In$_2$Pd in I4/mmm; optB88-vdW; volume of the unit cell (Z = 2) 125.2 Å³
In2AlGaO6 in Cm, #8; DFT-LDA; volume of the unit cell 237.3 Å³; number of formula units Z 2
GaNiMo in Imma; r²SCAN; volume of the unit cell (Z = 4) 155.3 Å³
Na$_4$K$_2$Cs$_2$TeSe$_3$ in Pm; GGA-PBEsol; volume of the unit cell (12 atoms) 387.9 Å³; volume per atom 32.32 Å³
Hf$_3$Ca$_2$O$_8$ in C2/m; HSE; volume of the unit cell (26 atoms) 367.9 Å³; volume per atom 14.15 Å³
calcium cyanamide (CaCN$_2$) in R$\bar{3}$m; r2SCANh; volume of the unit cell (hexagonal axes) 173.5 Å³; number of formula units Z 3
simple cubic germanium in Pm$\bar{3}$m; PET-OMAD-S (machine-learned potential); volume of the unit cell 18.86 Å³; number of atoms in the cell 1
cubic BaZrO3 in Pm-3m; optB88-vdW; volume of the unit cell (Z = 1) 75.77 Å³